Calculated properties

Formula & Space group & Functional & Remark & Result \\
\hline
RbLi2CuO2 & I4mm, tetragonal & MACE-MPA-0 (machine-learned potential) & doubtful: it relaxed to a cell whose proportions differ from the given one's by over 8% & unit cell volume 165.3 Å³; number of atoms in the cell 12 \\
CoPt$_{8}$ & I4/mmm & r2SCAN+rVV10 & - & cell volume V (Z = 2) 265.8 Å³; volume per atom 14.77 Å³ \\
CuBiO$_{4}$ & I$\bar{4}$ & WC & - & cell volume V (12 atoms) 167.8 Å³ \\
CrNi3 & Pmmm & MEAM (force field) & - & conventional cell volume 44.59 Å³; number of atoms in the cell 4 \\